First-principles data

- LaRhSi (P4/nmm, No. 129): SevenNet-0 (machine-learned potential) unit cell volume 127.1 Å³, number of formula units Z 2
- ordered Ba₀.₅Sr₀.₅Zr₀.₅Ti₀.₅O₃ (P4₂/m, No. 84): rigid-ion Morse (force field) (remark: doubtful) volume of the conventional unit cell 268.5 Å³, number of atoms in the cell 20, volume per atom 13.42 Å³
- Mn₂AlSi₂ (P3̄m1, No. 164): DFT (PBEsol) (remark: not the ground state) unit-cell volume 66.09 Å³, number of atoms in the cell 5, volume per atom 13.22 Å³
- PbSiSb₂ (R3m, No. 160): DFT-LDA volume of the conventional unit cell (hexagonal axes, 12 atoms) 400.7 Å³
- Ni₃Pt (P6₃/mmc, No. 194): DFT-LDA unit cell volume 90.64 Å³, number of atoms in the cell 8
- As₂Te₂Se (Cm, No. 8): r2SCAN meta-GGA cell volume (Z = 2) 361.4 Å³
- Li2GaBS4 (I-4): PET-OMAD-S (machine-learned potential) volume of the unit cell 274.2 Å³, number of atoms in the cell 16
- HfTiCl₈ (P2, No. 3): PBE+D3(BJ) unit-cell volume 261.3 Å³, number of formula units Z 1